{"compound": "Ir₃Si₄ (0 1 1)", "space_group": "Pnma", "method": "the study of adsorption in HSE06 (starting from r2SCAN's structures)", "adsorption energy E_ads of CO calculated with the HSE06 hybrid functional [eV]": -1.262}
{"compound": "CoSiN2", "space_group": "Pna21", "system": "(100) surface, slab: large", "method": "the study of adsorption in HSE06 (starting from r2SCAN+rVV10's structures)", "adsorption energy E_ads of CO calculated with the HSE06 hybrid functional [eV]": -0.80}